Simulation summary

crystal, symmetry, theory, result
CaFe2O(BO3)2, R32, r²SCAN with spin–orbit coupling, magnetocrystalline anisotropy coefficient -0.39 MJ/m³; magnetic anisotropy ΔE -0.21 meV per magnetic atom
Ni7Pd5, C2/m, r²SCAN with spin–orbit coupling, magnetocrystalline anisotropy coefficient 0.55 MJ/m³; magnetic anisotropy ΔE 0.075 meV per magnetic atom; magnetocrystalline anisotropy field μ₀H_A 2.4 T; hardness parameter κ 1.47; theoretical (BH)_max 64 kJ/m³; spin magnetization μ₀M 0.57 T
LiMnPO4, Cmcm, r²SCAN with spin–orbit coupling, magnetocrystalline anisotropy coefficient 0.040 MJ/m³
Fe3Pt3Cu2, Immm, r²SCAN with spin–orbit coupling, magnetocrystalline anisotropy coefficient 8.30 MJ/m³; magnetic anisotropy ΔE 1.8 meV per magnetic atom; magnetocrystalline anisotropy field μ₀H_A 18 T; hardness parameter κ 2.86; theoretical (BH)_max 253 kJ/m³; spin magnetization μ₀M 1.13 T